{"formula": "VRu₃", "sg": "P6₃/mmc, #194", "case": "(101̄0) facet, film 4.7 angstroms in thickness", "xc": "r2SCAN", "density of states within about 0.2 eV of the Fermi level [states/eV per atom]": 1.392}
{"formula": "Rb₂CoTe₃O₁₂", "sg": "P1̄, #2", "xc": "r2SCAN+U", "calculated band gap [eV]": 2.07}
{"formula": "C5H4N2O5Pb", "sg": "P21/c", "xc": "r2SCAN+rVV10", "energy above hull [meV/atom]": 121, "cohesive energy [eV/atom]": 5.14, "density [g/cm³]": 3.50, "formation energy with spin-orbit coupling [eV/atom]": -0.714}
{"formula": "MnFe₇", "sg": "Im3̄m, #229", "xc": "r2SCAN", "volume [Å³/atom]": 12.1}
{"formula": "CuMn₂As₂O₈", "sg": "P1̄, #2", "xc": "MACE-MPA-0 (machine-learned potential)", "lowest optical phonon at the zone centre (negative if imaginary) [cm⁻¹]": 92.72}
{"formula": "FrCs₈", "sg": "I4/mmm, #139", "xc": "r2SCAN", "states at Fermi level with spin-orbit coupling [per eV per atom]": 1.28}
{"formula": "LiTlOs₂O₈", "sg": "C2/m, #12", "xc": "r2SCAN", "plasma frequency [eV]": 0.26, "rms Fermi velocity [×10⁵ m/s]": 1.12, "resistivity times mean free path [×10⁻¹⁶ Ω m²]": 975, "lowest plasma frequency [eV]": 0.16, "highest plasma frequency [eV]": 0.37, "resistivity times mean free path along best axis [×10⁻¹⁶ Ω m²]": 505}
{"formula": "Nb₃Pd", "sg": "Cmmm, #65", "case": "(001) facet", "xc": "the study of adsorption in HSE06+D4 (starting from r2SCAN's structures)", "adsorption energy of O by HSE06+D4 [eV]": -2.16}
{"formula": "ZrRuCoGe", "sg": "F4̄3m, #216", "xc": "r2SCAN", "density of states within about 0.4 eV of the Fermi level [states/eV per atom]": 0.352, "spin polarisation near the Fermi level [%]": 90.94, "largest spin moment on one atom [μB]": 1.163}
{"formula": "AlTaGe", "sg": "P4/nmm, #129", "xc": "PBEsol", "Drude plasma energy (mean over directions) [eV]": 4.753, "Drude plasma energy (in the basal plane) [eV]": 5.308, "Drude plasma energy (along c) [eV]": 3.380, "resistivity times mean free path, ρλ (mean over directions) [10⁻¹⁶ Ω m²]": 13.15, "resistivity times mean free path, ρλ (in the basal plane) [10⁻¹⁶ Ω m²]": 10.65, "resistivity times mean free path, ρλ (along c) [10⁻¹⁶ Ω m²]": 24.79}
{"formula": "BaFeF₄", "sg": "Cmc2₁, #36", "xc": "r2SCAN+U, with HSE06's ε∞", "static dielectric constant": 10.4}
{"formula": "AgHg₂GaS₄", "sg": "I4̄2m, #121", "case": "point defect V_Ga, at the defect's most favorable μ limit", "xc": "r2SCAN with HSE06 band edges", "remark": "further charges may be stable", "formation energy with Fermi level at valence band top (charge -3) [eV]": 4.92}
{"formula": "CsRb2CdF5", "sg": "Immm", "xc": "r2SCAN", "nearest neighbours (Cd–F) [Å]": 2.20, "nearest neighbours (Rb–F) [Å]": 2.74, "nearest neighbours (Cs–F) [Å]": 3.24}
{"formula": "Rb2CoH5", "sg": "P4/mmm", "xc": "r2SCAN shifted to the HSE06 gap", "onset of direct absorption at 1 per μm [eV]": 4.13, "calculated onset above band gap [eV]": 1.00, "onset of direct absorption at 10 per μm [eV]": 5.24, "direct absorption at 589 nm [per μm]": 0.00, "efficiency of an ideal solar cell 0.5 μm thick by direct absorption [%]": 1.1}
{"formula": "tetragonal In (101)/cubic HgF₂ (111)", "xc": "r2SCAN+rVV10", "shortest distance across [Å]": 2.18, "interface dipole [eV]": -2.06}
{"formula": "Sr₃AlN₃", "sg": "P6₃/m, #176", "xc": "HSE06", "calculated least direct gap [eV]": 1.45, "density [g/cm³]": 4.12, "energy above competing phases [meV/atom]": 63}
{"formula": "K₂GeBr₂Cl₂", "sg": "I4/mmm, #139", "xc": "r2SCAN+rVV10", "field gradient Vzz (K) [×10²¹ V/m²]": -0.50, "field gradient's asymmetry (K)": 0.00, "quadrupole coupling size (K) [MHz]": 0.727, "highest NQR line (K) [MHz]": 0.364, "field gradient Vzz (Ge) [×10²¹ V/m²]": -0.75, "field gradient's asymmetry (Ge)": 0.00}
{"formula": "Ti₂Au₃Ag", "sg": "P4mm, #99", "xc": "LDA", "remark": "doubtful: it includes the strain energy of another functional's geometry", "formation energy [eV/atom]": -0.39}
{"formula": "LiPaO₃", "sg": "Cmcm, #63", "xc": "r2SCAN", "net magnetic moment [μB/atom]": 0.00}
{"formula": "Ca₂Cu₄SnAs₃", "sg": "P4̄m2, #115", "xc": "r2SCAN", "bulk modulus [GPa]": 83}
{"formula": "F on an interstitial site at the C54-TiSi₂(311)/Si(111) interface", "case": "1.3·10¹⁴ at./cm²", "xc": "r2SCAN", "remark": "another sort of site lies lower; the contact is strongly strained; an idealized interface; this method failed its lab check", "segregation energy (from the interior of Si) [eV]": -1.37, "segregation energy (from the interior of C54-TiSi2) [eV]": -2.09, "partition energy (inside C54-TiSi2 less inside Si) [eV]": 0.72}
{"formula": "Sr2MnO3I", "sg": "P4/nmm", "xc": "r2SCAN+rVV10", "volume [Å³/atom]": 18.1}
{"formula": "Ba2SrSeO6", "sg": "Fm-3m", "xc": "r2SCAN", "rms displacement along one axis at 0 K (Ba) [Å]": 0.038, "rms displacement along one axis at 0 K (Sr) [Å]": 0.035, "rms displacement along one axis at 0 K (Se) [Å]": 0.031, "rms displacement along one axis at 0 K (O) [Å]": 0.062}
{"formula": "Co₃Ag₃Sb₄", "sg": "Pm, #6", "xc": "r2SCAN+rVV10", "formation energy [eV/atom]": -0.01}